Computed values

Compound	Space group	Method	Remark	Net moment [μB/formula unit]
TiCo2P2	I4/mmm	DFT (r2SCAN)	another spin order may be lower	1.33
Sc6AuAl3	P21/m, #11	DFT (r2SCAN)	-	1.07
Sb8Te9	R-3m, #166	r²SCAN+D4	-	0.00
KCrAs2O7	C2	DFT (r2SCAN)	another spin order may be lower	3.00
Cd3TeS2	Cmc21	hybrid DFT (HSE06)	-	0.00
Ba2MnSnO6	P-3m1, #164	RPBE	another spin order may be lower	3.0
GdIr2Ga2	I4/mmm, #139	PBEsol+SOC	another spin order may be lower	7.05
Cs3B2I9	P-3m1	r²SCAN+rVV10	the magnetic order is undecided	0.66
RaMnF6	R-3m, #166	r²SCAN+U	-	3.00
RbMnO2	Cmcm, #63	r²SCAN+rVV10	-	0.00
In2TeS5	P1, #1	r²SCAN+rVV10	-	0.00
Sc2CoCrO6	R-3	DFT (PBEsol)	another spin order may be lower	3.0
Ba2CrMnO6	P-3m1, #164	DFT (PBE)	another spin order may be lower	3.75
NbV3CN3	P3m1, #156	DFT (PBEsol)	another spin order may be lower	0.59
cubic CsSnI3	Pm-3m, #221	DFT (r2SCAN)	-	0.00
Pd3Ni7	C2/m	DFT (r2SCAN)	-	6.73
Co2NiPdN	P4/mmm, #123	DFT (PBE)	-	4.17
Rb2CuInCl6	Fm-3m	DFT (r2SCAN)	-	0.00
FeF2	P2/m, #10	r²SCAN+U	-	1.33
Mn7Co	R-3m, #166	DFT (PBEsol)	another spin order may be lower	9.29
KNdSe2	R-3m, #166	DFT (r2SCAN)	another spin order may be lower	3.0
MgMnTe2	P-4m2, #115	r²SCAN+rVV10	-	0.00
KBeH3	Pnma, #62	DFT (r2SCAN)	-	0.00
MoMnB2	I41md, #109	DFT (PBE)	-	1.80
Cs2SrMnBr6	Fm-3m	hybrid DFT (HSE06)	another spin order may be lower	5.0
LiSnAs	R-3m, #166	r²SCAN+rVV10	-	0.00
Hf2Fe2Ge2C	C2/m, #12	DFT (r2SCAN)	-	0.00
Mg2Mn2S3Se	C2/m, #12	hybrid DFT (HSE06)	-	0.00
CoFeO(PO4)	C2/c, #15	DFT (r2SCAN)	-	0.00
Ag8Mg3Ga4WF28	Pm, #6	DFT (r2SCAN)	-	0.00
Ba2RuTaO6	Fm-3m, #225	TPSS	-	1.01
Hf4Fe7Co	P-62m, #189	DFT (r2SCAN)	-	14.65